Simulation summary

Task: estimate the rev-vdW-DF2 result for a sheet of MnPSe3 (space group C2/m) (2 layers).
Answer: cleavage energy 0.3 J/m²

Task: estimate the PET-OMAD-S (machine-learned potential) result for wurtzite indium antimonide (space group P63mc).
Answer: lowest optical phonon at the zone centre (negative if imaginary) 33.82 cm⁻¹